CoB (Pnma): theory against experiment

Density. Calculations give 7.859 g/cm³ with DFT-LDA, 7.48 g/cm³ with DFT (PBE), 7.42 g/cm³ with BEEF-vdW, 7.702 g/cm³ with DFT (PBEsol), 7.71 g/cm³ with r²SCAN+rVV10 and 7.67 g/cm³ with r2SCAN meta-GGA. Experiment gives 7.25 g/cm³ (orthorhombic), 7.32 g/cm³ (orthorhombic), 7.323 g/cm³ (X-ray) and 7.29 g/cm³.

Melting point. Calculations give 1878 K with r2SCAN meta-GGA. Measurements give 1460 °C, or 1733 K (orthorhombic).

Heat capacity at 300 K. Calculations give 36.2 J/(K mol CoB) with DFT (PBEsol), 36.6 J/(K mol CoB) with r²SCAN, quasi-harmonic to first order, at constant pressure, with the electrons' part, if any, 36.4 J/(K mol CoB) with a learned potential, quasi-harmonic to first order, at constant pressure, without any electrons' part, on a structure that the potential relaxed and DFT didn't, 35.66 J/(K mol CoB) with PET-OMAD-S (machine-learned potential), 36.6 J/(K mol CoB) with PBEsol, quasi-harmonic to first order, at constant pressure, with the electrons' part, if any and 36.4 J/(K mol CoB) with r2SCAN meta-GGA. Experiment gives 34.6 J/(mol K) (heat capacity, B27, 298 K).